Pt2Ni2GeSi3 [Pm]; PBEsol; unit-cell volume (8 atoms): 109.4 Å³
tetragonal Cu3 Se2 Te2 V1 [I-4m2, #119]; PBEsol; conventional cell volume (32 atoms): 726.0 Å³; volume per atom: 22.69 Å³